Computed values

V3Cr3Si2 in R32
functional: r2SCAN meta-GGA
magnetic moment: 0.00 μB per formula unit

SrNi2Ge in P6_3/mmc
functional: r2SCAN meta-GGA
total spin moment: 0.00 μB/formula unit

ZrVO3 in Pna2_1
functional: r²SCAN+U
magnetic moment: 0.00 μB/formula unit

Th2CI2 in P-3m1
functional: r²SCAN+rVV10
magnetic moment per formula unit: 0.00 μB

Ba2InO3Br in P4/nmm
functional: r2SCAN meta-GGA
net magnetic moment per formula unit: 0.00 μB

La4Mn3FeSi4 in Pmm2
functional: DFT (PBEsol)
remark: another spin order may be lower
net magnetic moment: 5.33 μB/formula unit

Rb4CuCl5 in C2/m
functional: r²SCAN+rVV10
net moment per formula unit: 0.00 μB

LiHfMnH6 in F-43m
functional: r2SCAN meta-GGA
magnetic moment per formula unit: 0.00 μB

Ta2Ni7Te in I4mm
functional: r²SCAN+rVV10
magnetic moment: 0.00 μB per formula unit

NbWB in C2/m
functional: r2SCAN meta-GGA
total spin moment: 0.00 μB/formula unit

BaMn2P2 in I4/mmm
functional: r2SCAN meta-GGA
remark: in its own antiferromagnetic order
magnetic moment per formula unit: 0.00 μB

Fe4Al3Ge in Pmmm
functional: r2SCAN meta-GGA
total spin moment per formula unit: 0.00 μB

TiGe2O6 in P321
functional: HSE06 hybrid DFT
net magnetic moment: 0.00 μB per formula unit

BaNiInO4 in P31c
functional: r²SCAN+U
remark: the magnetic order is undecided
magnetic moment per formula unit: 1.00 μB

CuInGa4O8 in F-43m
functional: BEEF-vdW
magnetic moment per formula unit: 0.08 μB

Mo4Rh8Co3Ir in Cm
functional: r²SCAN+rVV10
remark: another spin order may be lower
total magnetic moment per formula unit: 4.60 μB

CoNi2Pd in R-3m
functional: r2SCAN meta-GGA
remark: another spin order may be lower
total spin moment: 3.69 μB/formula unit

WCo2Ni in I-4m2
functional: PBEsol+SOC
remark: another spin order may be lower
net magnetic moment: 1.08 μB per formula unit

PrRuGe in P4/nmm
functional: PBEsol+SOC
remark: other calculations of this phase find no net moment
net moment: 2.22 μB/formula unit

InCrNbO7 in R-3
functional: r²SCAN+rVV10
total magnetic moment per formula unit: 0.00 μB

potassium trisulfide in Cmc2_1
functional: r2SCAN meta-GGA
magnetic moment: 0.00 μB per formula unit

Fe3CuN in Pm-3m
functional: r2SCAN meta-GGA
total spin moment: 7.98 μB/formula unit

LiBa2Mg3 in P6_3/mmc
functional: r2SCAN meta-GGA
magnetic moment per formula unit: 0.00 μB

MnPt3O8 in C2/m
functional: DFT (PBE)
remark: another spin order may be lower
magnetic moment per formula unit: 3.02 μB

Fe2CoSn in Cmcm
functional: r2SCAN meta-GGA
magnetic moment: 7.38 μB per formula unit

KSnF5 in C222_1
functional: DFT (PBE)
net magnetic moment: 0.00 μB/formula unit

CsFeF6 in R-3
functional: RS-DDH
remark: other calculations of this phase find no net moment
magnetic moment: 3.00 μB per formula unit

aluminum triazide in R-3
functional: r2SCAN meta-GGA
net magnetic moment: 0.00 μB per formula unit

Ni4Cu3Al7 in P3m1
functional: DFT-LDA
remark: another spin order may be lower
magnetic moment per formula unit: 1.30 μB

La3Pd4Zn4 in Immm
functional: r2SCAN meta-GGA
total spin moment: 0.00 μB per formula unit

Cu2In3Al in P4/nmm
functional: r2SCAN meta-GGA
total magnetic moment: 0.00 μB per formula unit

NbFeB3 in Cmcm
functional: r2SCAN meta-GGA
total spin moment: 0.00 μB/formula unit